DFT results

Q: What does r²SCAN+rVV10 give for the TiTeS bilayer (remark: this method failed a lab check: work of separation)?
A: The separation energy per unit area is 0.314 J m⁻².

Task: estimate the r²SCAN+rVV10 result for a hexagonal MoP(10-11)/rhombohedral RbSmSe2(10-14) stack (remark: this method failed a lab check: work of separation).
Answer: work of separation per unit area 1.39 J m⁻²